First-principles data

Formula  Space group  Functional  Theoretical density [g/cm³]  E_compound − E_competing phases [meV/atom]  Atomization energy per atom [eV atom⁻¹]  Density of states at the Fermi level [per eV per atom]
Sn₃Si₃Bi  P3, trigonal  r2SCAN meta-GGA  5.26  70  3.65  0.01